[DFT (r2SCAN)] B5 F3 O7 Sn1 (Cmc21): nearest neighbours (B–O) = 1.36 Å, nearest neighbours (B–F) = 1.41 Å, nearest neighbours (Sn–F) = 2.34 Å
[DFT (r2SCAN)] Ba2 Ca1 O6 Pa1 (P21/c): nearest neighbours (Pa–O) = 2.14 Å, nearest neighbours (Ca–O) = 2.31 Å, nearest neighbours (Ba–O) = 2.69 Å
[DFT (r2SCAN)] Ge1 Li1 Zn1 (P-6m2): nearest neighbours (Zn–Ge) = 2.44 Å, nearest neighbours (Li–Zn) = 2.71 Å, nearest neighbours (Li–Ge) = 2.75 Å
[r2SCAN+U] KMgPuCl6 (P-31c): nearest neighbours (Mg–Cl) = 2.52 Å, nearest neighbours (Pu–Cl) = 2.74 Å, nearest neighbours (K–Cl) = 3.15 Å
[r2SCAN+rVV10] C11H13ClN2O2 (P21): nearest neighbours (H–Cl) = 2.02 Å
[DFT (r2SCAN)] Tb2 Tl1 (Pmmn): nearest neighbours (Tb–Tl) = 3.06 Å, nearest neighbours (Tb–Tb) = 3.19 Å
[DFT (r2SCAN)] Ba1 Be1 N4 Th2 (Cmcm): nearest neighbours (Be–N) = 1.67 Å, nearest neighbours (Th–N) = 2.30 Å, nearest neighbours (Ba–N) = 2.92 Å
[r2SCAN+rVV10] Tm5Bi3 (Pnma): nearest neighbours (Tm–Bi) = 3.01 Å
[r2SCAN+U] Cu2 Gd1 La3 O8 (P4mm): nearest neighbours (Cu–O) = 1.99 Å, nearest neighbours (Gd–O) = 2.30 Å, nearest neighbours (La–O) = 2.37 Å
[r2SCAN+rVV10] P2 S6 Sn1 (R3): nearest neighbours (P–S) = 2.03 Å, nearest neighbours (Sn–S) = 2.59 Å
[DFT (r2SCAN)] In1 Pd1 Sn3 (C2/m): nearest neighbours (Pd–Sn) = 2.72 Å, nearest neighbours (Pd–In) = 2.73 Å
[DFT (r2SCAN)] Mo2 Ni8 Pd1 (C2/m): nearest neighbours (Ni–Ni) = 2.49 Å, nearest neighbours (Mo–Ni) = 2.50 Å, nearest neighbours (Ni–Pd) = 2.56 Å
[DFT (r2SCAN)] MgTa3S6 (P6322): nearest neighbours (Ta–S) = 2.46 Å, nearest neighbours (Mg–S) = 2.56 Å
[DFT (r2SCAN)] Au7 Pt2 (P-62m): nearest neighbours (Pt–Au) = 2.75 Å, nearest neighbours (Au–Au) = 2.81 Å
[DFT (r2SCAN)] Cu1 La1 Sn1 (P63/mmc): nearest neighbours (Cu–Sn) = 2.63 Å, nearest neighbours (La–Cu) = 3.37 Å
[DFT (r2SCAN)] La2 Sn3 (P-1): nearest neighbours (Sn–Sn) = 2.91 Å, nearest neighbours (La–Sn) = 3.19 Å